DFT results

Sc4FeRu (space group P4/mmm) by r²SCAN -> Sc 3d PDOS at EF (states/eV/Sc atom) 0.39, Fe 3d PDOS at EF (states/eV/Fe atom) 1.18, Ru 4d PDOS at EF (states/eV/Ru atom) 0.079
CrTeI (space group Pmmn) by r²SCAN+rVV10 -> Cr 3d PDOS at EF (states/eV/Cr atom) 0.25, Te 5s PDOS at EF (states/eV/Te atom) 0.029, Te 5p PDOS at EF (states/eV/Te atom) 0.11, I 5p PDOS at EF (states/eV/I atom) 0.058
Mg5Ag12Al2 (space group C2/m) by r²SCAN -> Ag 4d PDOS at EF (states/eV/Ag atom) 0.035, Al 3p PDOS at EF (states/eV/Al atom) 0.57
RuPtSb6 (space group C2/m) by r²SCAN+rVV10 -> Ru 4d PDOS at EF (states/eV/Ru atom) 0.003, Pt 5d PDOS at EF (states/eV/Pt atom) 0.005, Sb 5s PDOS at EF (states/eV/Sb atom) 0.001, Sb 5p PDOS at EF (states/eV/Sb atom) 0.001
HfNbGe (space group I4/mmm) by r²SCAN -> Hf 5d PDOS at EF (states/eV/Hf atom) 0.48, Nb 4d PDOS at EF (states/eV/Nb atom) 0.59, Ge 4s PDOS at EF (states/eV/Ge atom) 0.007, Ge 4p PDOS at EF (states/eV/Ge atom) 0.12
Ge2SbSe3 (space group P21/m) by r²SCAN+rVV10 -> Ge 4s PDOS at EF (states/eV/Ge atom) 0.089, Ge 4p PDOS at EF (states/eV/Ge atom) 0.090, Sb 5s PDOS at EF (states/eV/Sb atom) 0.014, Sb 5p PDOS at EF (states/eV/Sb atom) 0.31, Se 4p PDOS at EF (states/eV/Se atom) 0.19
Fe4CoRh3 (space group P4/mmm) by r²SCAN -> Fe 3d PDOS at EF (states/eV/Fe atom) 1.10, Co 3d PDOS at EF (states/eV/Co atom) 0.20, Rh 4d PDOS at EF (states/eV/Rh atom) 0.31
ZrMnGe (space group P4/nmm) by r²SCAN -> Zr 4d PDOS at EF (states/eV/Zr atom) 0.64, Mn 3d PDOS at EF (states/eV/Mn atom) 0.42, Ge 4s PDOS at EF (states/eV/Ge atom) 0.011, Ge 4p PDOS at EF (states/eV/Ge atom) 0.12
Ti5H6 (space group Immm) by r²SCAN -> Ti 3d PDOS at EF (states/eV/Ti atom) 0.86, H 1s PDOS at EF (states/eV/H atom) 0.005
CaIrSi2 (space group Cmcm) by r²SCAN -> Ca 3d PDOS at EF (states/eV/Ca atom) 0.24, Ir 5d PDOS at EF (states/eV/Ir atom) 0.32, Si 3p PDOS at EF (states/eV/Si atom) 0.27
EuCo2Ga8 (space group Pbam) by r²SCAN -> Eu 5d PDOS at EF (states/eV/Eu atom) 0.14, Eu 4f PDOS at EF (states/eV/Eu atom) 0.39, Co 3d PDOS at EF (states/eV/Co atom) 0.33, Ga 4s PDOS at EF (states/eV/Ga atom) 0.023, Ga 4p PDOS at EF (states/eV/Ga atom) 0.10
Pd2PtSb4 (space group C2/m) by r²SCAN -> Pd 4d PDOS at EF (states/eV/Pd atom) 0.18, Pt 5d PDOS at EF (states/eV/Pt atom) 0.23, Sb 5s PDOS at EF (states/eV/Sb atom) 0.055, Sb 5p PDOS at EF (states/eV/Sb atom) 0.37